Simulation summary

cubic yttrium trifluoride (Pm-3m, cubic) was studied in r2SCAN, where its B0 equals 78 GPa. cubic Cu1 F6 Rh1 Tl2 (Fm-3m, cubic) was studied in r2SCAN, where its formation energy relative to the convex hull equals 41 meV atom⁻¹, its E_coh per atom equals 3.68 eV atom⁻¹, its theoretical density equals 7.92 g/cm³ and its spin-orbit-corrected formation energy per atom equals -1.767 eV atom⁻¹. Within B1WC, cubic Cl6 Rb2 S1 (Fm-3m, cubic) is found to have a calculated smallest valence-to-conduction band gap at the same k-point of 3.269 eV. orthorhombic Ca1 Mg14 O16 V1 (Pmmm, orthorhombic) was studied in r²SCAN+U, where its net magnetic moment μ equals 0.00 μB/atom.